{"formula": "Mo₂IrCo", "sg": "P4/mmm, no. 123", "case": "Ni on the Co site, site fraction 1/8", "xc": "r2SCAN+rVV10", "DOS within ~0.4 eV of EF [states/eV per atom]": 0.711}
{"formula": "RbNpTiO₅", "sg": "C2/c, no. 15", "xc": "r2SCAN", "E_above_hull [meV/atom]": 77, "E_coh per atom [eV per atom]": 6.06, "density ρ [g/cm3]": 5.53, "E_form (SOC) [eV per atom]": -3.082}
{"formula": "ScIn₃C₃", "sg": "P6₃/mmc, no. 194", "case": "in the ScGa₃C₃ lattice", "xc": "HSE06", "calculated VBM–CBM gap [eV]": 1.39}
{"formula": "Zn2Sn2As3P", "sg": "C2", "xc": "r2SCAN with spin–orbit coupling", "remark": "The undoped crystal's own electrons and holes change the coefficient by 10 μV/K or more up to 10¹⁸ per cm³ at 600 K and up to 10¹⁹ at 900 K, and the second set's often at heavier doping and lower temperature too. Those values hang on the gap, and on giving electrons and holes the same relaxation time. r2SCAN usually makes a gap too narrow. HSE06 gives these bands a gap of 0.95 eV", "thermopower S (undoped, best-conducting direction, 300 K) [uV/K]": -574, "thermopower S (undoped, best-conducting direction, 600 K) [uV/K]": -290, "thermopower S (undoped, best-conducting direction, 900 K) [uV/K]": -190, "intrinsic thermopower along the second most conductive direction at room temperature [uV/K]": -685, "intrinsic thermopower along the second most conductive direction at 600 K [uV/K]": -326, "intrinsic thermopower along the second most conductive direction at 900 K [uV/K]": -214}
{"formula": "amorphous Co57Fe28B15", "xc": "r2SCAN", "remark": "a learned potential made the glass", "density ρ [g/cm3]": 8.13}
{"formula": "Sc₆TeSe₃S₂", "sg": "C2/m, no. 12", "xc": "r2SCAN", "ε″ (interband, 3 eV)": 2.6, "ε″ (interband, 5 eV)": 7.5}
{"formula": "L21 Ni₂HfGa", "xc": "r2SCAN", "L*": 74, "CIELAB a*": -2, "CIELAB yellow-blue coordinate b*": 12, "CIE 1976 a,b chroma": 12}
{"formula": "TiVWIr", "sg": "F-43m", "xc": "r2SCAN", "Drude plasma energy ħΩ_p [eV]": 2.82, "rms band velocity at the Fermi level [×10⁵ m/s]": 4.72, "bulk resistivity × electron mean free path [×10⁻¹⁶ Ω m²]": 30.8}
{"formula": "LuFe4Al8", "sg": "I4/mmm", "xc": "r2SCAN", "C11 [GPa]": 288, "C12 [GPa]": 39.0, "C13 [GPa]": 43.4, "C33 [GPa]": 271, "C44 [GPa]": 73.1, "C66 [GPa]": 79.5}
{"formula": "Hf₂Ir₂CoNiAl₂", "sg": "P-4m2, no. 115", "xc": "PBEsol", "V/N [A^3/atom]": 14.6}
{"formula": "Ba₂SrSc", "sg": "P4mm, no. 99", "xc": "OFR2", "V/N [A^3/atom]": 47.5}
{"formula": "Ca₅V₃O₁₃", "sg": "P1, no. 1", "xc": "r2SCAN+rVV10", "formation energy per atom [eV per atom]": -3.07}